We ran r²SCAN+rVV10 on ScTe2 [P-3m1] and found that its total magnetic moment is 0.00 μB per formula unit.
When Y<sub>2</sub>ZnNiSe<sub>5</sub> [R3m, rhombohedral] is calculated with r²SCAN+rVV10, the magnetic moment per formula unit is 0.10 μB.